Calculated properties

Within PBEsol+DMFT, the Co2 La1 Y1(010) surface in Amm2, orthorhombic (4.0 Å film) is found to have a largest persistent d-electron local moment in the paramagnet of 0.978 μB, a maximum instantaneous local moment of a d shell of 1.618 μB and a quasiparticle mass enhancement factor m*/mb of 2.400.

Within r2SCAN+rVV10, Se1 Te3 Y4 in R-3m, rhombohedral is found to have a free-carrier plasma energy without interband screening of 3.43 eV, a minimum unscreened plasma energy over polarizations of 2.64 eV, a lowest-energy plasmon of 16.09 eV, a plasmonic quality factor −ε1/ε2 at 633 nm of 0.89, a solar absorptance of an opaque sample of 43 % and a daylight transmittance of a 10 nm film of 71 %.

Within r2SCAN, La2 Mg1 O6 Ru1 in R-3, rhombohedral (at 300 K) is found to have a lattice thermal conductivity κL of an individual 100 nm crystallite along the a axis of 2.1 W/m-K, a grain-interior phonon thermal conductivity parallel to b at 100 nm grain size of 2.1 W/m-K and a c-axis lattice thermal conductivity of a single 100 nm grain of 2.6 W/m-K.

C16H9MnO6 in P-1, triclinic was studied in r2SCAN+rVV10, where its nearest-neighbour H–O distance equals 1.02 Å, its nearest-neighbour H–C distance equals 1.08 Å, its nearest-neighbour C–O distance equals 1.15 Å, its NN C–C separation equals 1.38 Å and its nearest-neighbour Mn–C distance equals 1.77 Å.

Within r2SCAN, Ba1 O3 Po1 in P2_1/m, monoclinic is found to have a hull distance of 24 meV atom⁻¹, a cohesive energy of the solid of 4.47 eV atom⁻¹, a D_calc of 6.81 g cm⁻³ and a SOC-corrected formation energy of -1.816 eV atom⁻¹.

YScO2S in P3m1 (temperature: 300) was studied in Boltzmann equation in PET-MAD, on a structure that the potential relaxed and DFT didn't, where its MLIP-BTE ⟨κ_lat⟩ at 300 K equals 8.39 W/m-K, its largest principal value of the lattice thermal conductivity tensor at 300 K (machine learning interatomic potential, phonon BTE) equals 9.24 W/m-K, its lattice contribution to the thermal conductivity at 300 K, minimized over direction (Boltzmann equation, ML interatomic potential) equals 6.71 W/m-K, its highest-to-lowest directional ratio of lattice thermal conductivity κl at 300 K obtained by solving the BTE with a machine learning potential (MLP) equals 1.38, its average isotopically pure lattice thermal conductivity at 300 K (BTE, machine-learning potential) equals 8.43 W/m-K and its mean ratio of phonon linewidth to phonon frequency at 300 K from the Boltzmann equation with MLIP force constants equals 1.92 %.

Within r2SCAN, RaSnTeO6 in P312 is found to have an occupation n_5p per Te atom of 1.3, a mean energy of the filled tellurium 5p states measured from the valence band edge of -4.59 eV, an occupation n_2p per O atom of 5.1 and a mean energy of the filled oxygen 2p states measured from the valence band edge of -1.84 eV.

Within r2SCAN+U, Ba2 La1 O6 U1 in I4/m, tetragonal is found to have a Vzz at the Ba nucleus of -15.0 ×10²¹ V/m², an asymmetry parameter of the electric field gradient at Ba of 0.00, a Ba quadrupolar coupling constant CQ (absolute value) of 85.4 MHz, a highest NQR transition frequency for Ba of 42.7 MHz, a Vzz at the La nucleus of -1.69 ×10²¹ V/m² and an asymmetry parameter of the electric field gradient at La of 0.00.